DFT results

DFT-PBEsol gives Nb2AuC (Cmcm, No. 63) a unit cell volume (Z = 4) of 234.0 Å³.

r2SCAN+rVV10 gives PdSeS (P2_12_12_1, No. 19) a unit cell volume of 246.4 Å³ and a number of atoms in the cell of 12.

rVV10 predicts that Hf2Ti2SSe7 (P3m1, No. 156) has a unit cell volume (12 atoms) of 285.1 Å³.

hybrid DFT (HSE06) gives Pt4Ni3PdAu4In4 (I4mm, No. 107) a unit cell volume (32 atoms) of 510.9 Å³.

r2SCAN+rVV10 gives AgAlCl4 (P2_1/c, No. 14) a unit cell volume of 599.8 Å³ and a number of atoms in the cell of 24.

LAK gives D022 VNi3 (I4/mmm, No. 139) a unit cell volume of 90.80 Å³ and a number of formula units Z of 2.

DFT (r2SCAN) predicts that Ga5C4 (P-1, No. 2) has a unit cell volume (Z = 4) of 851.0 Å³.

mBEEF predicts that CsRbLi2Zn2S4 (C2) has a unit cell volume (20 atoms) of 463.3 Å³.

r2SCAN+rVV10 gives MgGa2Te4 (I-4) a unit cell volume (Z = 2) of 446.7 Å³.

DFT-PBEsol gives ZrS (P6_3/mmc, No. 194) a unit cell volume (4 atoms) of 68.49 Å³.

HISS predicts that ZrTi2WC4 (C2/m) has a unit cell volume of 168.9 Å³ and a number of formula units Z of 2.

SevenNet-0 (machine-learned potential) gives CoPtNi (P3m1, No. 156) a unit cell volume of 38.16 Å³ and a number of formula units Z of 1.